{"compound": "magnesium palladium silicide Mg2Pd3Si", "space_group": "R-3m", "method": "BEEF-vdW", "unit cell volume (hexagonal axes, 18 atoms) [Å³]": 299.0}
{"compound": "calcium nickel nitride Ca2NiN2", "space_group": "I4/mmm", "method": "r2SCAN", "volume of the unit cell (10 atoms) [Å³]": 152.8}
{"compound": "WC-type TaAs", "method": "PET-OMat-S (machine-learned potential)", "unit cell volume [Å³]": 35.25, "number of formula units Z": 1}
{"compound": "BaScAlB2O7", "space_group": "R3", "method": "PBE", "unit-cell volume (hexagonal axes) [Å³]": 593.4, "number of formula units Z": 3}